Mg2CaN2 (space group P-3m1) / r²SCAN / conventional cell volume 65.39 Å³ / number of atoms in the cell 5